Hf1 Se1 (P4/nmm, tetragonal) by r2SCAN meta-GGA → crystal density 10.51 g/cm^3, energy above the convex hull of competing phases 153 meV atom⁻¹, cohesive energy 5.62 eV atom⁻¹, DOS at the Fermi level 0.53 per eV per atom
H1 K1 O10 P3 Y1 (P-1, triclinic) by r2SCAN meta-GGA (remark: without LO-TO splitting) → ω_max(Γ) 2764 cm-1
Am1 O6 Sr2 V1 (Fm-3m, cubic) by r2SCAN meta-GGA → total magnetic moment per atom 0.6 μB/atom
KCmSe2 (R-3m, rhombohedral) by r2SCAN+rVV10 → calculated band gap 2.3 eV
CsBiMgTe3 (P21/m) by r2SCAN+rVV10 → nearest-neighbour bond length d(Mg–Te) 2.78 Å, nearest-neighbour bond length d(Bi–Te) 2.96 Å, nearest-neighbour bond length d(Cs–Te) 3.84 Å
γ-TiAl (P4/mmm) by HSE03 → N(E) within ~0.2 eV of E_F 0.609 states/eV per atom, mean magnitude of the group velocity on the Fermi surface 5.005 10⁵ m/s
C1 S1 Sc2 (R-3m, rhombohedral) by r2SCAN meta-GGA → average Bader volume per Sc atom 9.8 Å3, average Bader volume per C atom 18.1 Å3, average Bader volume per S atom 23.4 Å3
Ga5 Mn1 V1 (Cmmm, orthorhombic) by r2SCAN meta-GGA → saturation magnetic polarisation J_s 0.33 T, spin polarization ratio at the Fermi level 16 %
CoPd (Cmcm) by r2SCAN+DMFT at 600 K with a fixed double counting → magnetic-ion character at the poorer band edge in DMFT, set to 0 if gapless or if a wide band determines the gap 0.00 %
Mg2 N1 Sn1 Y1 (P4/mmm, tetragonal) by r2SCAN meta-GGA → calculated band gap 0.0 eV
Ra2AsI (R-3m), -3% uniaxial strain along [11-20] by r2SCAN+D3(BJ) → mean atomic volume 45 Å^3/atom
K1 Po2 Sb1 (C2/c, monoclinic) by r2SCAN+rVV10 → convex hull distance ΔE_hull 48 meV atom⁻¹, cohesive energy 2.58 eV atom⁻¹, crystal density 5.91 g/cm^3, ΔE_f with SOC -0.383 eV atom⁻¹